First-principles data

crystal & space group & system & functional & remark & result & experimental value \\
\hline
NiAs-type CuSn & P63/mmc & at 300 K & r2SCAN & metallic, and in good metals electrons carry most of the heat; the lattice part leaves out scattering by electrons, so may be too high & electronic heat conductivity λe at 300 K by the Wiedemann–Franz–Lorenz law 120 W/m·K; phononic part of the thermal conductivity 4.5 W/m·K; isotopically pure lattice thermal conductivity 4.5 W/m·K; lattice thermal conductivity at a grain size of 100 nm 3.1 W/m·K; lattice thermal diffusivity αL 2.1 mm²/s; volumetric specific heat at constant volume 2.15 MJ/(m³ K); heat-capacity-weighted anharmonic linewidth (% of frequency) 2.5 & - \\
rhombohedral HgCdCl2 (mercury cadmium chloride) & R-3m & - & r²SCAN+rVV10 & - & average Bader charge of Hg 0.02 e; average Bader charge of Cd 1.20 e; average Bader charge of Cl -0.61 e & - \\
monoclinic intermetallic Sr3Ir2Zn4 & C2/m & - & r2SCAN & - & DOS at the Fermi level (SOC included) 0.46 per eV per atom & - \\
orthorhombic intermetallic Ta3Au & Cmmm & under 8 GPa & MGGAC & - & calculated bandgap 0.00 eV & Ta3Au (A15, Pm-3n) at ambient pressure: band gap = 0 eV (a metal, no gap) \\
monoclinic RbMgSnTe3 (rubidium magnesium tin telluride) & P2_1/m & - & r²SCAN+rVV10 & - & N(EF) 0.34 per eV per atom & - \\
CsSmGeS4 & P212121 & - & r²SCAN and r²SCAN+rVV10 & signs depend on the cell's orientation & r52^ion -0.59 pm/V; r41^ion -0.14 pm/V; r63^ion -0.15 pm/V & - \\
monoclinic Sr4GaNbO8 (strontium gallium niobium oxide) & P2_1/c & - & r2SCAN & - & absolute value of the nuclear quadrupole coupling constant of niobium 19.3 MHz; max. NQR freq. (Nb) 3.11 MHz & - \\
Au2P3 & C2/m & - & HSE06 + SOC & - & carrier concentration n = p in the undoped material at 300 K 8.8e+18 cm^-3; carrier concentration n = p in the undoped material at 600 K 1.6e+19 cm^-3; carrier concentration n = p in the undoped material at 900 K 2.8e+19 cm^-3 & - \\
LiAlP2S6 & C2/c & sheet, 1 layer & r²SCAN+D3(BJ) & - & surface ionization potential 6.78 eV & - \\
monoclinic Mn2Ga4O9 (manganese gallium oxide) & C2/c & - & r²SCAN+U & - & energy offset ΔE to the next same-spin valence band 0.01 eV & - \\
R-3 MgTiO3(10-14) on C2/c Al2Ge2O7(100) & - & - & r²SCAN+rVV10 & - & work of interfacial separation 1.29 J m⁻²; shortest nearest-neighbor distance across the interface 1.75 Å; interface dipole Δ -1.82 eV & - \\
cubic RbAg4Cu3F12 (rubidium silver copper fluoride) & Im-3 & - & r²SCAN+U & - & average volume of rubidium atoms by Bader partitioning 24.4 Å3; average volume of silver atoms by Bader partitioning 17.5 Å3; average volume of copper atoms by Bader partitioning 11.5 Å3; average volume of fluorine atoms by Bader partitioning 13.6 Å3 & - \\